Simulation summary

crystal & space group & system & theory & result & measured \\
\hline
monoclinic CsBr4 (cesium bromide) & P2_1/c, no. 14 & - & r2SCAN+rVV10 shifted to the HSE06 gap & refractive index at long wavelengths 2.18; electronic permittivity 4.74; refractive index at 589 nm 2.39; birefringence at long wavelengths 0.736; birefringence at 589 nm 0.990; Abbe number 6.1 & - \\
monoclinic ordered In0.5Al0.5As0.625Sb0.375 & Cm, no. 8 & P(As) (site 3 of 5), substituted fraction x = 1/10 & GW (G0W0@r2SCAN) & calculated widest gap near the Fermi level 0.895 eV; calculated gap between filled and empty levels 0.895 eV & - \\
orthorhombic NbCr2Pt8 intermetallic & Immm, no. 71 & - & DFT (r2SCAN) & states at the Fermi level per eV per atom of its element (Nb 4d) 0.31; states at the Fermi level per eV per atom of its element (Cr 3d) 0.51; states at the Fermi level per eV per atom of its element (Pt 5d) 0.35 & - \\
MgScRh & I4mm & - & DFT-LDA & formation energy -0.6 eV/atom & - \\
cubic Laves phase Fe2Lu & - & - & PET-OMat (a learned potential that was trained on PBE), at its own relaxed structure and not DFT's & volume 15 Å³/atom & - \\
RaCuFeCmO5 & P4mm & - & r2SCAN+U shifted to the HSE06 gap & calculated onset above band gap 0.61 eV; onset of direct absorption at 10 per μm 3.29 eV; direct absorption at 589 nm 0.00 per μm; efficiency of an ideal solar cell 0.5 μm thick by direct absorption 4.3 % & - \\
BaPd2SnAs & P4/nmm & - & DFT (r2SCAN) & states at Fermi level with spin-orbit coupling 0.51 per eV per atom & - \\
cubic perovskite KO3Ta & - & - & WC & onset of strong absorption (10 per μm) 2.945 eV; reflectance at 589 nm 17.32 %; refractive index at 589 nm 2.425; extinction coefficient at 589 nm 0.000; refractive index at 193 nm 0.850; extinction coefficient at 193 nm 1.290 & refractive index = 2.24 (cubic, single crystal, at 623 nm) \\